First-principles data

BaNiSb2 (Cmcm) by r²SCAN+rVV10 => energy above hull 7 meV/atom, cohesive energy 3.92 eV/atom, states at Fermi level 0.35 per eV per atom, unenhanced Sommerfeld coefficient 3.28 mJ/(mol K²), density 7.04 g/cm³, formation energy with spin-orbit coupling -0.742 eV/atom
Sc$_{2}$SeBr$_{2}$ (R$\bar{3}$m, rhombohedral) by r²SCAN+rVV10 => energy above hull 0.0 meV/atom, cohesive energy 4.65 eV/atom, states at Fermi level 0.47 per eV per atom, unenhanced Sommerfeld coefficient 5.50 mJ/(mol K²), density 4.54 g/cm³
Mg$_{6}$In$_{2}$N (Fm$\bar{3}$m, cubic) by r²SCAN => energy above hull 38 meV/atom, cohesive energy 2.51 eV/atom, states at Fermi level 0.39 per eV per atom, unenhanced Sommerfeld coefficient 8.28 mJ/(mol K²), density 3.75 g/cm³
La$_{2}$Rh$_{3}$IrSi$_{4}$ (P$\bar{4}$m2, tetragonal) by r²SCAN => energy above hull 0.0 meV/atom, cohesive energy 6.13 eV/atom, states at Fermi level 0.47 per eV per atom, unenhanced Sommerfeld coefficient 11.2 mJ/(mol K²), density 8.39 g/cm³, formation energy with spin-orbit coupling -1.129 eV/atom
LaMoRuP$_{2}$ (I$\bar{4}$m2, tetragonal) by r²SCAN => energy above hull 123 meV/atom, cohesive energy 5.49 eV/atom, states at Fermi level 0.65 per eV per atom, unenhanced Sommerfeld coefficient 7.65 mJ/(mol K²), density 7.27 g/cm³
Ti2MnPt2CuAl2 (P-4m2) by r²SCAN => energy above hull 30 meV/atom, cohesive energy 5.12 eV/atom, states at Fermi level 0.51 per eV per atom, unenhanced Sommerfeld coefficient 9.60 mJ/(mol K²), density 9.44 g/cm³, formation energy with spin-orbit coupling -0.742 eV/atom
Y$_{2}$Ni$_{3}$AuSi$_{4}$ (P$\bar{4}$m2, tetragonal) by r²SCAN => energy above hull 5 meV/atom, cohesive energy 5.24 eV/atom, states at Fermi level 0.36 per eV per atom, unenhanced Sommerfeld coefficient 8.5 mJ/(mol K²), density 7.12 g/cm³, formation energy with spin-orbit coupling -0.818 eV/atom
CaPdGe$_{2}$ (Immm, orthorhombic) by r²SCAN => energy above hull 29 meV/atom, cohesive energy 4.13 eV/atom, states at Fermi level 0.34 per eV per atom, unenhanced Sommerfeld coefficient 3.24 mJ/(mol K²), density 6.12 g/cm³
Fe$_{4}$Pd$_{15}$Sn (P4/mmm, tetragonal) by r²SCAN => energy above hull 10 meV/atom, cohesive energy 4.39 eV/atom, states at Fermi level 0.41 per eV per atom, unenhanced Sommerfeld coefficient 19.4 mJ/(mol K²), density 10.93 g/cm³, formation energy with spin-orbit coupling -0.213 eV/atom
Sr3Ni (Pnma) by r²SCAN => energy above hull 107 meV/atom, cohesive energy 2.42 eV/atom, states at Fermi level 0.62 per eV per atom, unenhanced Sommerfeld coefficient 5.80 mJ/(mol K²), density 3.49 g/cm³
Y$_{4}$RhIn$_{12}$ (Im$\bar{3}$m, cubic) by r²SCAN => energy above hull 27 meV/atom, cohesive energy 3.52 eV/atom, states at Fermi level 0.27 per eV per atom, unenhanced Sommerfeld coefficient 10.9 mJ/(mol K²), density 7.50 g/cm³
Ag7SnTe6 (R3) by r²SCAN+rVV10 => energy above hull 62 meV/atom, cohesive energy 2.95 eV/atom, states at Fermi level 0.45 per eV per atom, unenhanced Sommerfeld coefficient 14.8 mJ/(mol K²), density 7.42 g/cm³, formation energy with spin-orbit coupling -0.051 eV/atom
Ba3ScIr2O9 (P-3m1) by r²SCAN => energy above hull 19 meV/atom, cohesive energy 5.69 eV/atom, states at Fermi level 0.22 per eV per atom, unenhanced Sommerfeld coefficient 7.8 mJ/(mol K²), density 8.18 g/cm³, formation energy with spin-orbit coupling -2.378 eV/atom
MoRh$_{4}$Pt$_{4}$ (P1, triclinic) by r²SCAN => energy above hull 39 meV/atom, cohesive energy 5.74 eV/atom, states at Fermi level 1.05 per eV per atom, unenhanced Sommerfeld coefficient 22.14 mJ/(mol K²), density 16.34 g/cm³, formation energy with spin-orbit coupling -0.168 eV/atom
Ti4VTe8 (R-3m) by r²SCAN+rVV10 => energy above hull 61 meV/atom, cohesive energy 4.20 eV/atom, states at Fermi level 0.51 per eV per atom, unenhanced Sommerfeld coefficient 15.6 mJ/(mol K²), density 6.08 g/cm³, formation energy with spin-orbit coupling -0.757 eV/atom
Ca$_{2}$Ni$_{6}$SiP (R$\bar{3}$m, rhombohedral) by r²SCAN => energy above hull 90 meV/atom, cohesive energy 4.47 eV/atom, states at Fermi level 0.46 per eV per atom, unenhanced Sommerfeld coefficient 10.8 mJ/(mol K²), density 5.35 g/cm³
Y$_{4}$PtZn$_{2}$Al (R$\bar{3}$m, rhombohedral) by r²SCAN => energy above hull 24 meV/atom, cohesive energy 4.24 eV/atom, states at Fermi level 0.47 per eV per atom, unenhanced Sommerfeld coefficient 8.80 mJ/(mol K²), density 6.58 g/cm³, formation energy with spin-orbit coupling -0.644 eV/atom
MoRh$_{5}$ (Cmmm, orthorhombic) by r²SCAN => energy above hull 8 meV/atom, cohesive energy 5.65 eV/atom, states at Fermi level 0.76 per eV per atom, unenhanced Sommerfeld coefficient 10.80 mJ/(mol K²), density 12.1 g/cm³
Ag$_{5}$Br$_{8}$ (C2/m, monoclinic) by r²SCAN+rVV10 => energy above hull 18 meV/atom, cohesive energy 2.47 eV/atom, states at Fermi level 0.56 per eV per atom, unenhanced Sommerfeld coefficient 17.2 mJ/(mol K²), density 5.67 g/cm³
CaRh$_{6}$Si$_{3}$As (P$\bar{6}$m2, hexagonal) by r²SCAN => energy above hull 57 meV/atom, cohesive energy 5.55 eV/atom, states at Fermi level 0.33 per eV per atom, unenhanced Sommerfeld coefficient 8.6 mJ/(mol K²), density 8.39 g/cm³
Fe$_{2}$TaIn (Fm$\bar{3}$m, cubic) by r²SCAN => energy above hull 101 meV/atom, cohesive energy 4.88 eV/atom, states at Fermi level 0.36 per eV per atom, unenhanced Sommerfeld coefficient 3.36 mJ/(mol K²), density 11.27 g/cm³, formation energy with spin-orbit coupling 0.037 eV/atom
ScHf$_{3}$Cu$_{2}$ (P4mm, tetragonal) by r²SCAN => energy above hull 54 meV/atom, cohesive energy 5.26 eV/atom, states at Fermi level 0.80 per eV per atom, unenhanced Sommerfeld coefficient 11.40 mJ/(mol K²), density 10.48 g/cm³, formation energy with spin-orbit coupling -0.117 eV/atom
ScPdGa (Pnma) by r²SCAN => energy above hull 0.0 meV/atom, cohesive energy 4.55 eV/atom, states at Fermi level 0.45 per eV per atom, unenhanced Sommerfeld coefficient 3.21 mJ/(mol K²), density 7.10 g/cm³
CaAg$_{4}$Au$_{8}$ (I4/mmm, tetragonal) by r²SCAN => energy above hull 71 meV/atom, cohesive energy 3.33 eV/atom, states at Fermi level 0.24 per eV per atom, unenhanced Sommerfeld coefficient 7.4 mJ/(mol K²), density 13.75 g/cm³, formation energy with spin-orbit coupling -0.167 eV/atom
RuBr$_{2}$F (Immm, orthorhombic) by r²SCAN+rVV10 => energy above hull 37 meV/atom, cohesive energy 3.49 eV/atom, states at Fermi level 0.58 per eV per atom, unenhanced Sommerfeld coefficient 5.44 mJ/(mol K²), density 5.37 g/cm³
ScZr$_{12}$Al$_{3}$ (P4/mmm, tetragonal) by r²SCAN => energy above hull 31 meV/atom, cohesive energy 5.40 eV/atom, states at Fermi level 1.01 per eV per atom, unenhanced Sommerfeld coefficient 37.9 mJ/(mol K²), density 5.86 g/cm³
Ni$_{3}$Sb (Pm$\bar{3}$m, cubic) by r²SCAN => energy above hull 40 meV/atom, cohesive energy 4.21 eV/atom, states at Fermi level 0.83 per eV per atom, unenhanced Sommerfeld coefficient 7.84 mJ/(mol K²), density 9.82 g/cm³, formation energy with spin-orbit coupling -0.085 eV/atom [measured: Ni3Sb (δ, Pmmn): formation enthalpy = -75.3 kJ/mol]
Nb$_{9}$WO$_{25}$ (C2, monoclinic) by r²SCAN+U => energy above hull 0.0 meV/atom, states at Fermi level 0.14 per eV per atom, unenhanced Sommerfeld coefficient 11.9 mJ/(mol K²), density 4.88 g/cm³, states at Fermi level with spin-orbit coupling 0.15 per eV per atom
Sc4Ag (I4/mmm) by r²SCAN => energy above hull 50 meV/atom, cohesive energy 3.86 eV/atom, states at Fermi level 0.81 per eV per atom, unenhanced Sommerfeld coefficient 9.60 mJ/(mol K²), density 4.11 g/cm³
CaPd$_{4}$Si$_{12}$ (Im$\bar{3}$, cubic) by r²SCAN => energy above hull 220 meV/atom, cohesive energy 4.52 eV/atom, states at Fermi level 0.46 per eV per atom, unenhanced Sommerfeld coefficient 18.4 mJ/(mol K²), density 4.56 g/cm³
TaMnPt$_{2}$ (P4/mmm, tetragonal) by r²SCAN => energy above hull 103 meV/atom, cohesive energy 6.26 eV/atom, states at Fermi level 0.27 per eV per atom, unenhanced Sommerfeld coefficient 2.52 mJ/(mol K²), density 17.26 g/cm³, formation energy with spin-orbit coupling -0.618 eV/atom
DyCuIn (P-62m) by r²SCAN => energy above hull 0.0 meV/atom, states at Fermi level 0.36 per eV per atom, unenhanced Sommerfeld coefficient 2.58 mJ/(mol K²), density 9.12 g/cm³